Crystal; Symmetry; Theory; Result
AgBr₃Li₂; C2/m, monoclinic; BLYP; unit cell volume (Z = 4) 574.5 Å³
ZrW2Mo5; I4/mmm; mBEEF; unit cell volume (Z = 2) 255.0 Å³
samarium orthoaluminate perovskite; -; r2SCAN; "unit cell volume 208.8 Å³; number of atoms in the cell 20; volume per atom 10.44 Å³"
BN₂V; C2/m, monoclinic; r2SCAN; "unit cell volume (8 atoms) 79.44 Å³; volume per atom 9.930 Å³"
Ti8CuAgZn2; I4/mmm; PET-OMat-S (machine-learned potential); unit cell volume (24 atoms) 393.2 Å³
NbO₄W; I4₁md, tetragonal; PBEsol; "unit cell volume 272.0 Å³; number of atoms in the cell 24; volume per atom 11.33 Å³"
ThCH; P-3m1; r²SCAN+rVV10; unit cell volume (Z = 2) 90.12 Å³
MgP; I4/mmm, tetragonal; r2SCAN; "unit cell volume 192.5 Å³; number of atoms in the cell 8"
Pb₅Rh₄Sn₃; P-43m, cubic; HSE06; unit cell volume (Z = 1) 272.9 Å³
CaDySi; Pnma, orthorhombic; r2SCAN; unit cell volume (12 atoms) 321.6 Å³
HfSc₂Se₄; Cmmm, orthorhombic; r2SCAN; "unit cell volume 314.9 Å³; number of atoms in the cell 14; volume per atom 22.49 Å³"
LiPbAuS2; P2/c; r2SCAN; unit cell volume (10 atoms) 225.0 Å³